Simulation summary

* CeHf3O8 (space group P1): r2SCAN, quasi-harmonic to first order direction-averaged linear expansion coefficient αL(300 K) computed with the r2SCAN functional 7.5 10⁻⁶/K, mean αL (r²SCAN, 300–1000 K) 8.7 10⁻⁶/K, mode-averaged Grüneisen parameter at 300 K calculated with the r²SCAN functional 1.67, r2SCAN thermal pressure coefficient at 300 K 4.55 MPa/K, linear thermal expansion coefficient along the a axis at 300 K (r2SCAN) 6.3 10⁻⁶/K, r2SCAN lattice thermal expansion coefficient (1/b)(db/dT) at 300 K 7.3 10⁻⁶/K
* hexagonal niobium disilicide: r2SCAN, quasi-harmonic to first order direction-averaged linear expansion coefficient αL(300 K) computed with the r2SCAN functional 7.2 10⁻⁶/K, mean αL (r²SCAN, 300–1000 K) 8.0 10⁻⁶/K, mode-averaged Grüneisen parameter at 300 K calculated with the r²SCAN functional 1.56, r2SCAN thermal pressure coefficient at 300 K 3.87 MPa/K [experiment: linear thermal expansion coefficient = 8.4 10⁻⁶/K (298 K)]